First-principles data

| crystal | space group | functional | result |
|---|---|---|---|
| ordered Hf₀.₂₅Zr₀.₇₅O₂ | P-1 | the study of doping limits (r²SCAN, against HSE06's band edges) | p-type doping limit above the valence-band top 1.01 eV |
| ordered K₀.₅Na₀.₅BiTi₂O₆ | R3 | the study of doping limits (r²SCAN, against HSE06's band edges) | p-type doping limit above the valence-band top 2.33 eV |
| LiMg₂InTe₄ | I-42m | the study of doping limits (r²SCAN+rVV10, against HSE06's band edges) | p-type doping limit above the valence-band top 0.88 eV; n-type doping limit below the conduction-band bottom 0.82 eV; lower doping limit 0.82 eV |
| orthorhombic zinc germanium dinitride | Pna2₁ | the study of doping limits (r²SCAN, against HSE06's band edges) | p-type doping limit above the valence-band top 1.24 eV; n-type doping limit below the conduction-band bottom -0.02 eV |